Calculated properties

We ran r²SCAN on W2Ni5Pt5 (C2/m) and found that its net magnetic moment is 0.00 μB/formula unit.
We ran r²SCAN on tetragonal calcium lanthanum telluride CaLa2Te4 (I-42d) and found that its net magnetic moment is 0.00 μB/formula unit.
We ran r²SCAN on hexagonal Sc2B2O (P63/mmc) and found that its net magnetic moment is 0.00 μB/formula unit.
When rhombohedral Ti2CN (R-3m) is calculated with r²SCAN, the net magnetic moment is 0.00 μB/formula unit.
We ran r2SCAN+rVV10 on rhombohedral calcium lead tin telluride Ca2PbSnTe4 (R-3m) and found that its net magnetic moment is 0.00 μB/formula unit.
When hexagonal uranium cobalt boride UCo4B (P6/mmm) is calculated with r²SCAN, the net magnetic moment is 1.34 μB/formula unit.
When tetragonal MoSbO4 (I41md) is calculated with r2SCAN+U, the net magnetic moment is 0.00 μB/formula unit.
We ran r2SCAN+rVV10 on rhombohedral potassium copper phosphide K3Cu3P2 (R-3m) and found that its net magnetic moment is 0.00 μB/formula unit.